Fe3Cl8 (P3121) / r²SCAN+U+rVV10 / net magnetic moment: 0.00 μB/atom
beryllium arsenide (Be3As2) (Ia-3) / r²SCAN+rVV10 / volume: 14.8 Å³/atom